Calculated properties

HSE06 with spin-orbit coupling where it matters, at 300 K gives ordered Mg0.8Zn0.2O (space group Immm) an n-type DOS effective mass md* at the HSE06 level of 0.35 m_0. HSE06 with spin-orbit coupling where it matters, at 300 K predicts that ZnBPO (space group R3m) has an n-type DOS effective mass md* at the HSE06 level of 0.32 m_0. HSE06 with spin-orbit coupling where it matters, at 300 K gives β-Ga2Se3 (space group Cc) an n-type DOS effective mass md* at the HSE06 level of 0.18 m_0.